Calculated properties

TaNbCo3Cu3 [P-6m2] by r2SCAN => unit cell volume 98.69 Å³, number of formula units Z 1, volume per atom 12.34 Å³
LiInTe2 [Pna21] by r²SCAN+rVV10 => unit cell volume (Z = 4) 524.5 Å³
magnesium metaphosphate [C2/c] by r2SCAN => unit cell volume 405.7 Å³, number of formula units Z 4
Hf3Ti3N4O6 [Cm] by SevenNet-l3i5+D3(BJ) (machine-learned potential) => unit-cell volume 406.7 Å³, number of formula units Z 2, volume per atom 12.71 Å³
C20H16Cl2N2O4Zn2 [P-1] by r²SCAN+rVV10 => unit cell volume (Z = 1) 481.2 Å³
Hf3Mo2C3N2 [I4/mmm] by r2SCAN => unit cell volume 227.2 Å³, number of formula units Z 2
AlB2-type yttrium diboride by LDA => cell volume (3 atoms) 34.78 Å³, volume per atom 11.59 Å³
Na8SO3 [Pm-3m] by PBEsol => conventional cell volume (12 atoms) 195.9 Å³, volume per atom 16.32 Å³
orpiment (arsenic trisulfide) by r²SCAN+rVV10 => volume of the unit cell (20 atoms) 472.2 Å³
Ni6Al5Sn intermetallic [Cmmm] by MACE-MPA-0 (machine-learned potential) => unit cell volume 302.9 Å³, number of atoms in the cell 24
TaMoC2 (tantalum molybdenum carbide) [P-6] by PBEsol => unit cell volume (Z = 3) 135.6 Å³
HfCu3S4 (hafnium copper sulfide) [P-43m] by optB88-vdW => conventional cell volume 171.9 Å³, number of formula units Z 1
Mn5Co2Al intermetallic [P4/mmm] by r2SCAN => cell volume V 104.9 Å³, number of atoms in the cell 8
BaCaAs2 (barium calcium arsenide) [P-6m2] by HISS => conventional cell volume (4 atoms) 125.6 Å³
simple hexagonal tin by GFN1-xTB (tight binding) => conventional cell volume 22.44 Å³, number of atoms in the cell 1
TiNbVIr [F-43m] by r²SCAN+SOC => unit-cell volume 238.7 Å³, number of atoms in the cell 16
CuAgCdGeSTe3 [P1] by PBEsol => unit-cell volume 216.5 Å³, number of atoms in the cell 8
CsMo4S8 (cesium molybdenum sulfide) [P-1] by r²SCAN+rVV10 => unit cell volume (Z = 1) 317.8 Å³
AsTaO4 [I41/a] by MACE-MPA-0+D3(BJ) (machine-learned potential) => volume of the unit cell (Z = 4) 259.1 Å³, volume per atom 10.80 Å³
nisbite (nickel diantimonide) by rev-vdW-DF2 => volume of the unit cell 132.9 Å³, number of atoms in the cell 6
Fr2Li3I4Br [C2/m] by r²SCAN+D3(BJ)-ATM => conventional cell volume 750.7 Å³, number of formula units Z 2, volume per atom 37.53 Å³
silver iodate [Pca21] by HSE06 => volume of the unit cell (Z = 8) 653.2 Å³
bismuth niobate [Cmc21] by HSE06 => conventional cell volume 335.2 Å³, number of atoms in the cell 24
Ir4Au2B3 (iridium gold boride) [Amm2] by r2SCAN => unit cell volume (Z = 2) 226.6 Å³
L12 TiNi3 [Pm-3m] by r2SCAN => conventional cell volume 45.57 Å³, number of formula units Z 1
Mo2Si3C5 [R3m] by r2SCAN => unit cell volume (hexagonal axes, Z = 3) 338.3 Å³, volume per atom 11.28 Å³
CsAu(SeO4)2 [C2/m] by r2SCAN => unit cell volume (24 atoms) 410.2 Å³, volume per atom 17.09 Å³
Mo2WNi3AlGe2 [Pm] by SevenNet-0 (machine-learned potential) (remark: doubtful: it relaxed to a cell whose proportions differ from the given one's by over 8%) => cell volume 123.4 Å³, number of atoms in the cell 9
strontium manganite [Pm-3m] by r²SCAN+U => unit cell volume (Z = 1) 54.80 Å³
V3Ru2 intermetallic [P4/mmm] by SevenNet-0 (machine-learned potential) => volume of the unit cell (Z = 2) 135.8 Å³
Li5Pt intermetallic [P-62m] by vdW-DF3-opt2 => cell volume V 90.19 Å³, number of atoms in the cell 6
CaPdAs (calcium palladium arsenide) [P63/mmc] by r2SCAN => volume of the conventional unit cell (6 atoms) 128.3 Å³